We ran r2SCAN+rVV10 on ordered Mg₀.₅Hg₀.₅Te (R3m) and found that its root-mean-square displacement of Mg along one axis at 298 K is 0.154 Å, its root-mean-square displacement of Hg along one axis at 298 K is 0.199 Å and its root-mean-square displacement of Te along one axis at 298 K is 0.148 Å.

When Th₃Ge₂ (thorium germanide) (P4/mbm) is calculated with DFT-r2SCAN, the root-mean-square displacement of Th along one axis at 298 K is 0.080 Å and the root-mean-square displacement of Ge along one axis at 298 K is 0.082 Å.